Simulation summary

InBaLiO<sub>3</sub> (P2<sub>1</sub>/m, monoclinic) was studied in DFT (r2SCAN), where its electron mass (along b) equals 0.34 m_e, its electron mass (at 3° from the normal to the bc plane) equals 0.38 m_e and its electron mass (at 3° from c) equals 0.51 m_e.

Within hybrid DFT (HSE06), SnPd<sub>5</sub>Se (P4/mmm, tetragonal) is found to have a density of states within about 0.4 eV of the Fermi level of 0.447 states/eV per atom.

AlGaBaSe<sub>4</sub> (P4/nbm, tetragonal) (at 600 K) was studied in r²SCAN+rVV10, where its median speed (heat carriers along the worst direction) equals 1.2 km/s and its median lifetime (heat carriers along the worst direction) equals 7.8 ps.

C<sub>9</sub>H<sub>14</sub>ClNO<sub>6</sub> (C2/c, monoclinic) was studied in r²SCAN+rVV10, where its distance to the next valence band equals 0.00 eV.

TiTlSbO<sub>6</sub> (P312, trigonal) was studied in DFT (r2SCAN), where its energy of formation equals -1.9 eV/atom.

Within r²SCAN and HSE06, Cr<sub>4</sub>MgCu<sub>2</sub>S<sub>8</sub> (R-3m, rhombohedral) is found to have a strongest infrared line of 341 cm-1, a strongest infrared line's intensity of 1227 km/mol, a total infrared intensity of 4751 km/mol and a highest polar longitudinal frequency of 420 cm-1.

Within DFT (PBEsol), RuYRbH<sub>6</sub> (F-43m, cubic) is found to have a mean electron mass of 0.80 m_e.

Within MS-PBEl, a film, in (001) orientation, of CoTi<sub>2</sub> (about 10 Å thick ({100} on the underlying cubic axes), with V for the outermost Ti) is found to have a net moment of 0.9 μB/atom.

The (0001) surface of Pb6Zr15N10 (P-3m1) was studied in DFT (r2SCAN), where its surface energy equals 0.1 J/m2.

SbGaS<sub>2</sub>Se (Cmc2<sub>1</sub>, orthorhombic) was studied in rev-vdW-DF2, where its energy of formation equals -0.5 eV/atom.

Within hybrid DFT (HSE06), the Zn<sub>Si</sub>–As<sub>Si</sub> pair in diamond cubic Si is found to have a transition level above valence band (+1/0) of 0.01 eV, a transition level below conduction band (+1/0) of 1.13 eV, a transition level above valence band (0/-1) of 0.32 eV and a transition level below conduction band (0/-1) of 0.82 eV.

A V<sub>Mg</sub> center in MgSrGe (Pnma, orthorhombic) was studied in r²SCAN with HSE06 band edges, where its transition level above valence band (0/-1) equals 0.01 eV, its transition level below conduction band (0/-1) equals 0.38 eV, its transition level above valence band (-1/-2) equals 0.03 eV and its transition level below conduction band (-1/-2) equals 0.36 eV.

Within r²SCAN+U+rVV10, MnAgTlBr<sub>5</sub> (C2/c, monoclinic) is found to have a mean Bader basin volume (Tl) of 32.5 Å³, a mean Bader basin volume (Ag) of 23.5 Å³, a mean Bader basin volume (Mn) of 11.4 Å³ and a mean Bader basin volume (Br) of 34.8 Å³.

TiCr5P3 (P21/m) was studied in DFT (r2SCAN), where its energy of formation equals -0.5 eV/atom.

the junction between Al<sub>0.5625</sub>In<sub>0.4375</sub>P and Ga<sub>0.5</sub>Al<sub>0.5</sub>As (substrate: GaAs(001)) was studied in HSE06 with spin–orbit coupling, where its hole barrier from the first layer into the second equals -0.532 eV, its theoretical first layer's gap equals 2.177 eV and its theoretical second layer's gap equals 1.956 eV.

Within r²SCAN with the coupling to phonons, Pt<sub>2</sub>NdB<sub>2</sub>C (I4/mmm, tetragonal) is found to have a Sommerfeld coefficient γ in r2SCAN of 9.80 mJ/(mol K²).